Calculated properties

Cu2O, doped with 10^16.1 cm⁻³ Li, grown at 890 °C with anion share 1
functional: HSE06 defect energies in mass-action equilibrium
remark: a lower limit
log10 of the solubility per cm³: 21.50

CuAlS2 alloyed with 10% CuGaS2, co-doped with 10^20.5 cm⁻³ Zn and 10^20.5 cm⁻³ Ag and grown at 950 °C with an anion share of 1 and a Cu share of 1
functional: VASP (PBEsol with hybrid band edges)
log10 of the solubility per cm³: 21.10
supersaturation: -0.152 eV

GaAs–40% AlAs solid solution with 10^19.5 cm⁻³ Be doping, grown at 900 °C (anion share 0.55)
functional: our DFT code (r2SCAN)
log10 of the solubility per cm³: 20.44
supersaturation: -0.478 eV

CuAlO2:Mg ([Mg] = 10^16.6 cm⁻³, growth temperature 880 °C, anion share 1, Cu share 1)
functional: HSE06 defect energies with PBEsol corrections
log10 of the solubility per cm³: 19.18
supersaturation: -0.611 eV

CuInS2:Li ([Li] = 10^19 cm⁻³, growth temperature 850 °C, anion share 1, Cu share 1)
functional: VASP (PBEsol)
remark: a lower limit
log10 of the solubility per cm³: 21.50

WS2–25% MoS2 solid solution with 10^19 cm⁻³ Hf doping, grown at 1100 °C (anion share 0.6)
functional: VASP (PBEsol)
log10 of the solubility per cm³: 17.87
supersaturation: 0.368 eV

beryllium-doped BP (10^18 cm⁻³) codoped with oxygen (10^16 cm⁻³) and grown at T = 1100 °C with anion share 1
functional: VASP (PBEsol with hybrid band edges)
remark: an upper limit
log10 of the solubility per cm³: 10.00

MgTe–40% ZnTe solid solution with 10^17.95 cm⁻³ Li doping, grown at 1000 °C (anion share 1)
functional: our DFT code (r2SCAN)
log10 of the solubility per cm³: 20.95
supersaturation: -0.987 eV